{"compound": "VMo2O6", "space_group": "P42/mnm", "method": "r²SCAN+U", "cell volume [Å³]": 197.5, "number of formula units Z": 2}
{"compound": "trigonal WTaAl10", "space_group": "No. 149", "method": "r2SCAN", "cell volume (Z = 1) [Å³]": 186.0, "volume per atom [Å³]": 15.50}
{"compound": "tetragonal FeMoO4Cl", "space_group": "No. 129", "method": "rVV10", "cell volume (Z = 2) [Å³]": 241.4}
{"compound": "orthorhombic Ta2CN2", "space_group": "No. 63", "method": "PBE", "cell volume [Å³]": 220.0, "number of formula units Z": 4}
{"compound": "rhombohedral Be2TiO4", "space_group": "No. 148", "method": "HSE06", "cell volume (hexagonal axes, 126 atoms) [Å³]": 1230}
{"compound": "tetragonal Mg2AgGaSe4", "space_group": "No. 121", "method": "PET-OMat-S (machine-learned potential)", "cell volume (Z = 2) [Å³]": 421.4, "volume per atom [Å³]": 26.33}
{"compound": "monoclinic Pu2Cl3F2", "space_group": "No. 12", "method": "r²SCAN+U", "cell volume [Å³]": 330.0, "number of atoms in the cell": 14}
{"compound": "Fe3PtB2", "space_group": "Amm2", "method": "r²SCAN+rVV10", "cell volume (Z = 2) [Å³]": 120.1, "volume per atom [Å³]": 10.01}
{"compound": "trigonal PdPt2", "space_group": "No. 164", "method": "revPBE", "cell volume [Å³]": 47.17, "number of atoms in the cell": 3, "volume per atom [Å³]": 15.72}
{"compound": "monoclinic Ag4CdHf2OF12", "space_group": "No. 12", "method": "r²SCAN+rVV10", "cell volume (40 atoms) [Å³]": 557.6}
{"compound": "orthorhombic HfTi2Ru4Al", "space_group": "No. 47", "method": "r²SCAN+SOC", "cell volume (8 atoms) [Å³]": 118.1}
{"compound": "trigonal SnSi2Ge3", "space_group": "No. 156", "method": "GFN1-xTB (tight binding)", "cell volume (6 atoms) [Å³]": 147.1}
{"compound": "tetragonal Cs2Rb2Na4SeS3", "space_group": "No. 107", "method": "r2SCAN", "cell volume [Å³]": 717.6, "number of atoms in the cell": 24, "volume per atom [Å³]": 29.90}
{"compound": "orthorhombic InAlP2", "space_group": "No. 26", "method": "PBEsol", "cell volume [Å³]": 181.9, "number of formula units Z": 2}
{"compound": "Mo6MnFeAl4", "space_group": "I4mm", "method": "PET-OMat-S (machine-learned potential)", "cell volume (24 atoms) [Å³]": 352.3}
{"compound": "trigonal discandium carbide", "space_group": "No. 164", "method": "WC", "cell volume [Å³]": 52.77, "number of atoms in the cell": 3}